Computed values

Q: What does r²SCAN give for RbKReF6 (P-31c, No. 163)?
A: The site moments (Re) is 1.48 μB and the site moments (F) is 0.07 μB.

Task: estimate the r2SCAN+rVV10 result for Sr2SbH (P4/nmm, No. 129) (at a temperature of 300 K).
Answer: cubic forces at classical thermal displacements percent of harmonic 18, four phonon percent of heat carrying phonons scattering 20 and tunnelling percent of conductivity 2

Q: What does r2SCAN+rVV10 with HSE06 band edges give for arsenic on the tungsten site (As_W) in 2H-WSe2 (defect formation energy minimized over growth conditions) (remark: further charges may be stable)?
A: The formation energy with Fermi level in mid gap is 2.65 eV.

Task: estimate the r²SCAN result for CaYMgAg (P4mm, No. 99).
Answer: field gradient Vzz (Mg) 0.33 ×10²¹ V/m², field gradient's asymmetry (Mg) 0.00, quadrupole coupling size (Mg) 1.58 MHz, highest NQR line (Mg) 0.474 MHz, field gradient Vzz (Ag) -2.97 ×10²¹ V/m² and field gradient's asymmetry (Ag) 0.00

Task: estimate the r²SCAN result for HgCo(SCN)4 (I-4, No. 82).
Answer: volume 20.2 Å³/atom

Task: estimate the r2SCAN+rVV10 result for BaYCuTeSe2 (Cmcm, No. 63) (remark: has imaginary modes; without LO-TO splitting).
Answer: highest zone-center phonon 202 cm-1

Task: estimate the HSEsol result for K2AuBrCl3 (Amm2, No. 38).
Answer: highest zone-centre vibration of the computed cell 276.0 cm⁻¹ and energy of mixing from K2AuBr4 and K2AuCl4 in the P4/mmm structure -0.304 meV/atom

Q: What does GGA-PBEsol give for Mg4RhAu (P4/mmm, No. 123)?
A: The density of states within about 0.2 eV of the Fermi level is 0.278 states/eV per atom, the shear modulus (Hill average) is 38.84 GPa, the Young's modulus (Hill average) is 98.21 GPa, the elastic constant C11 is 117.6 GPa, the elastic constant C12 is 68.99 GPa and the elastic constant C13 is 56.21 GPa.